Computed values

DFT-r2SCAN run on rhombohedral Li2AuSc2O4Cl (R-3m) finished: shear modulus = 36 GPa, Young's modulus = 96 GPa
DFT-r2SCAN run on tetragonal Y4NiAg3 (P4/mmm) finished: permittivity at 633 nm (ε1) = -3.3, permittivity at 633 nm (ε2) = 7.5
DFT-r2SCAN run on monoclinic Fe5Te4 (C2/m) finished: volume = 20 Å³/atom
DFT-r2SCAN run on orthorhombic Nb6AgHg3 (Amm2) finished: lattice constant a = 4.812 Å, lattice constant b = 4.812 Å, lattice constant c = 16.22 Å, density = 11.20 g/cm³, mean distance to the nearest neighbour = 2.858 Å
r²SCAN with independent particles and HSE06's gap, where absorption reaches 1 per μm run on 2H-MoTe2 (P63/mmc) (remark: by direct transitions alone, 0.31 eV above the indirect gap) finished: photon energy at which absorption reaches 1 per μm = 1.44 eV
DFT-r2SCAN run on Ca2Ir2Si2B (C2/m) finished: elastic constant (C46) = -5.2 GPa
HSE06+SOC run on monoclinic RhSiTe (P21/c) finished: undoped Seebeck coefficient (best conducting, 600 K) = 315 μV/K, undoped Seebeck coefficient (best conducting, 900 K) = 246 μV/K, undoped Seebeck coefficient (second, 600 K) = 256 μV/K, undoped Seebeck coefficient (second, 900 K) = 169 μV/K, undoped Seebeck coefficient (third, 600 K) = -279 μV/K, undoped Seebeck coefficient (third, 900 K) = -142 μV/K
DFT-r2SCAN run on orthorhombic Sc3Ag2Ga3 (Cmcm) finished: colour CIELAB (L*) = 75, colour CIELAB (a*) = 1, colour CIELAB (b*) = 4, colour CIELAB (C*) = 4